First-principles data

compound & space group & system & theory & remark & r2SCAN final-state (FS) energy of N2 split into neighbouring adsorbates [eV] \\
\hline
YPaC2 & R-3m & (10-14) face & r2SCAN & on (10−14), next to C, Pa and Y & -2.15 \\